First-principles data

| compound | symmetry | theory | position of the main maximum of −Im(1/ε) in TD-DFT [eV] |
|---|---|---|---|
| Li2MgSiS4 | I-42m | time-dependent LDA | 17.8 |